Computed values

1. NiFeHTeO6 [P21]: r2SCAN+U bulk modulus 152 GPa
2. LiNiN [Pmc21, #26]: DFT (r2SCAN) shear modulus 33 GPa, Young's modulus 86 GPa
3. ordered Sn0.75Ge0.25O2 [Immm, #71], -2.4% biaxial strain in the (001) plane: rigid-ion Morse (force field) volume 10.9 Å³ per atom
4. Rb2MnBr4 [I4/mmm, #139]: r2SCAN+U+rVV10 volume 33.9 Å³ per atom
5. Ba2CaGa2As4 [C2/m, #12]: HSE06+SOC undoped conductivity over relaxation time (best conducting, 300 K) 0.00028 ×10¹⁸ per Ω m s, undoped conductivity over relaxation time (best conducting, 600 K) 0.14 ×10¹⁸ per Ω m s, undoped conductivity over relaxation time (best conducting, 900 K) 1.4 ×10¹⁸ per Ω m s, undoped conductivity over relaxation time (second, 300 K) 0.00014 ×10¹⁸ per Ω m s, undoped conductivity over relaxation time (second, 600 K) 0.057 ×10¹⁸ per Ω m s, undoped conductivity over relaxation time (second, 900 K) 0.50 ×10¹⁸ per Ω m s
6. Ti2Bi [I4/mmm, #139]: DFT (r2SCAN) rms displacement along one axis at 0 K (Ti) 0.046 Å, rms displacement along one axis at 0 K (Bi) 0.032 Å
7. a-Si0.69Al0.31O1.208N0.425: a learned potential density 2.636 g/cm³, number density 78.813 atoms/nm³, mean coordination of the cations 4.066
8. Mg5Ni8O13 [P3]: r2SCAN+U shear modulus 118 GPa, Young's modulus 295 GPa
9. CdGa4Sb4S [R3m, #160]: r2SCAN+SOC (remark: The undoped crystal's own electrons and holes change the coefficient by 10 μV/K or more up to 10¹⁸ per cm³ at 600 K and up to 10¹⁹ at 900 K, and the second set's often at heavier doping and lower temperature too. Those values, of which some even have their sign reversed, hang on the gap, and on giving electrons and holes the same relaxation time. r2SCAN usually makes a gap too narrow. HSE06 gives these bands a gap of 0.55 eV) undoped Seebeck coefficient (a, 300 K) -56 μV/K, undoped Seebeck coefficient (a, 600 K) -40 μV/K, undoped Seebeck coefficient (a, 900 K) -59 μV/K, undoped Seebeck coefficient (c, 300 K) -472 μV/K, undoped Seebeck coefficient (c, 600 K) -298 μV/K, undoped Seebeck coefficient (c, 900 K) -258 μV/K
10. C20H18CoN6O10 [P-1, #2]: r2SCAN+rVV10 other spins edge below the valence band top 0.55 eV, other spins edge above the conduction band bottom 0.00 eV
11. ordered AgIn0.5Ga0.5SeTe [C2, #5], +3% biaxial strain in the (001) plane: DFT (PBEsol) volume 29.4 Å³ per atom
12. L21 TaCo2Ga, -3.6% biaxial strain in the (001) plane, other dimensions held: DFT (PBEsol) lowest optical phonon at the zone centre (negative if imaginary) 200.6 cm⁻¹
13. Ga0.745Al0.255As [F-43m], random alloy: DFT (r2SCAN) volume 22.8 Å³ per atom
14. orthorhombic Cu3Al(001) on top of monoclinic Pd5B2(100): r2SCAN+rVV10 work of separation 3.16 J/m², shortest distance across 2.39 Å, contact potential -0.46 eV
15. Zn on amorphous Al2O3: r2SCAN with HSE06 band edges (remark: a learned potential made the glass; doubtful) hole barrier 4.47 eV
16. largely disordered BaTi/alumina interface, with 7 O/nm² at the interface: r2SCAN with HSE06 band edges (remark: a learned potential made the glass; doubtful) hole barrier 5.09 eV
17. ordered Cd0.75Zn0.25S0.75Te0.25 [Pm, #6], +0.5% biaxial strain in the (010) plane: Stillinger-Weber (force field) lowest optical phonon at the zone centre (negative if imaginary) 78.90 cm⁻¹
18. Sr2P [I4/mmm, #139]: DFT (r2SCAN) formation energy -0.95 eV per atom
19. W2PdPt8 [C2/m]: DFT (r2SCAN) field gradient Vzz (W) 3.71 ×10²¹ V/m²
20. ordered Mg0.4Zn0.6Te [I-4m2, #119], -0.75% uniaxial strain along [110]: DFT-LDA energy relative to the unstrained cell 0.157 meV/atom, uniaxial stress, positive in tension -0.224 GPa
21. Ti2Ta2Co3RuAl8 [Fmm2, #42]: PET-OMat-S (machine-learned potential) formation energy -0.35 eV per atom
22. MgO [Fm-3m], B on Mg's site next to F on O's site: hybrid DFT (HSE06) (remark: B_Mg–F_O can rearrange into a lower defect; shallow levels aren't counted) highest stable charge 2 e, lowest stable charge -1 e
23. rock-salt lead telluride, Pb-site Co, in the growth that favours it most: r2SCAN+rVV10 with HSE06 band edges formation energy with Fermi level at valence band top (charge -3) 4.67 eV
24. Ba4AsPO [Cmcm, #63]: r2SCAN+rVV10 shifted to the HSE06 gap calculated onset above band gap 0.03 eV, onset of direct absorption at 10 per μm 2.41 eV, direct absorption at 589 nm 7.7 per μm, efficiency of an ideal solar cell 0.5 μm thick by direct absorption 31.3 %